Calculated properties

formula	space group	method	remark	result
Th2C	R-3m	r²SCAN+D4	-	total spin moment per formula unit 0.16 μB
GaLa12O24Sn2V	R-3, #148	DFT (r2SCAN)	-	net magnetic moment 0.00 μB/formula unit
MgNi(OH)6	R3	r²SCAN+rVV10	-	magnetic moment 0.00 μB per formula unit
C11b CuHf2	-	r²SCAN+rVV10	-	total magnetic moment 0.00 μB/formula unit
AsCsO2	Pbcm, #57	DFT (r2SCAN)	-	total magnetic moment per formula unit 0.00 μB
BrLiPbSe	P4/nmm, #129	optB86b-vdW	-	net moment 0.00 μB/formula unit
Fe2MnRh	I-4m2, #119	DFT (r2SCAN)	-	M_tot 2.26 μB per formula unit
BiGdO3	Ama2, #40	DFT (r2SCAN)	the magnetic order is undecided	magnetic moment 0.00 μB/formula unit
Co7Ru	P-6m2, #187	BEEF-vdW	another spin order may be lower	magnetic moment per formula unit 11.23 μB
MnO2Zn	P3m1, #156	DFT (r2SCAN)	-	total magnetic moment per formula unit 0.00 μB
C3Ca3CoN3	R-3c, #167	DFT (r2SCAN)	-	total magnetic moment per formula unit 0.00 μB
LiMgTiOsO6	R3	DFT (r2SCAN)	-	total magnetic moment per formula unit 0.00 μB
PbOs2O6	Pnma	DFT (r2SCAN)	-	total spin moment 0.00 μB/formula unit
MgVO3	Pnma	DFT (r2SCAN)	-	total magnetic moment per formula unit 1.0 μB
Re3B	Cmcm	DFT (r2SCAN)	-	total magnetic moment per formula unit 0.00 μB
CaSnGe2Se4	P-4m2	r²SCAN+rVV10	-	net magnetic moment 0.00 μB/formula unit